First-principles data

[r²SCAN+rVV10] AlO8S2Tl (space group R-3m): unit cell volume (hexagonal axes, 36 atoms) = 482.0 Å³
[PET-OMat-S (machine-learned potential)] AuNiTe (space group F-43m): volume of the unit cell = 233.6 Å³, number of formula units Z = 4
[DFT-r2SCAN] B4HfZr (space group Pmmm): unit cell volume = 60.48 Å³, number of formula units Z = 1, volume per atom = 10.08 Å³
[DFT-r2SCAN] Cl2I4SnZr (space group P-1): cell volume V = 302.2 Å³, number of atoms in the cell = 8
[DFT-PBEsol] Ba2O7Os2 (space group Fd-3m): conventional cell volume (Z = 8) = 1212 Å³
[DFT-PBEsol] GeMn4Si3Sr2 (space group Amm2): cell volume V = 344.7 Å³, number of formula units Z = 2, volume per atom = 17.24 Å³
[r²SCAN+rVV10] CsK3 (space group P63/mmc): unit cell volume = 682.7 Å³, number of formula units Z = 2
[rev-vdW-DF2] GeS2SnTe2 (space group P-3m1): unit cell volume = 147.0 Å³, number of formula units Z = 1, volume per atom = 24.50 Å³
[r²SCAN+D3(BJ)] C13H17I2N5O2Pt (space group P-1): volume of the unit cell = 951.2 Å³, number of formula units Z = 2, volume per atom = 11.89 Å³
[DFT-PBEsol] GeSbO2I (space group I4mm): unit cell volume = 185.0 Å³, number of atoms in the cell = 10, volume per atom = 18.50 Å³
[PET-MAD-S 1.6+D3(BJ) (machine-learned potential)] BaCu2O2 (space group I41/amd): volume of the unit cell (Z = 4) = 323.5 Å³, volume per atom = 16.18 Å³
[DFT-r2SCAN] As3Ba3Rh (space group C2/m): unit cell volume (Z = 4) = 849.2 Å³
[r²SCAN+rVV10] Dy2Rb3Se6Sm (space group C2/m): cell volume V (Z = 2) = 730.1 Å³, volume per atom = 30.42 Å³
[r²SCAN+D4] I8Li7 (space group C2/m): unit-cell volume (Z = 4) = 1680 Å³
[DFT-r2SCAN] Al3EuO7Sr (space group Cmm2): unit-cell volume = 632.6 Å³, number of atoms in the cell = 48, volume per atom = 13.18 Å³
[DFT-r2SCAN] Ti3VC2As2 (space group P3m1): volume of the unit cell (8 atoms) = 102.8 Å³
[MACE-MPA-0 (machine-learned potential)] Mo5TaTi2 (space group P42/mmc): unit cell volume = 258.1 Å³, number of formula units Z = 2
[DFT-r2SCAN] AgCa2Pd3 (space group R-3m): unit cell volume (hexagonal axes, 18 atoms) = 350.1 Å³, volume per atom = 19.45 Å³
[optB88-vdW] c-AsB: unit-cell volume (Z = 4) = 112.9 Å³
[DFT-HSE06] Cu5Pd3 (space group Cmmm): unit cell volume = 211.3 Å³, number of atoms in the cell = 16
[DFT-HSE06] Fe3Ni2 (space group R-3m): volume of the unit cell (hexagonal axes, Z = 3) = 182.3 Å³, volume per atom = 12.15 Å³
[PET-MAD-S 1.6+D3(BJ) (machine-learned potential)] chalcopyrite CuAlS2 (space group I-42d): cell volume V = 289.0 Å³, number of formula units Z = 4, volume per atom = 18.06 Å³
[r²SCAN+D3(BJ)] PSiTe2Ti2 (space group P-4m2): unit cell volume = 119.5 Å³, number of formula units Z = 1
[B3LYP] MgS (space group F-43m): unit cell volume (8 atoms) = 185.3 Å³, volume per atom = 23.16 Å³
[MACE-MPA-0 (machine-learned potential)] RhTi (space group Cmcm): unit-cell volume = 238.7 Å³, number of formula units Z = 8
[DFT-r2SCAN] NiZn2Ga2 (space group Pn-3m): conventional cell volume (Z = 2) = 164.6 Å³
[DFT-PBEsol] NV2 (space group I41/amd): unit-cell volume = 126.1 Å³, number of formula units Z = 4, volume per atom = 10.51 Å³
[r²SCAN+rVV10] Be3Se4Zn (space group Pmm2): volume of the unit cell = 146.5 Å³, number of atoms in the cell = 8
[DFT (LDA)] BeZn3SeTeS2 (space group Pmm2): cell volume (Z = 1) = 158.2 Å³
[DFT-PBEsol] Cu4GaPd (space group F-43m): unit cell volume = 306.6 Å³, number of formula units Z = 4
[DFT-PBEsol] Hf5Fe4Cu (space group P4/mmm): cell volume V (10 atoms) = 151.7 Å³, volume per atom = 15.17 Å³
[PET-MAD-S 1.6 (machine-learned potential)] AlMoN2Ta2 (space group P4/nmm): unit cell volume = 146.9 Å³, number of atoms in the cell = 12